First-principles data

LiCu5 (P6/mmm) | PBE | unit-cell volume: 84.99 Å³ | number of atoms in the cell: 6
orthorhombic distrontium silicide (Pnma, no. 62) | PBE | cell volume: 401.6 Å³ | number of formula units Z: 4 | volume per atom: 33.47 Å³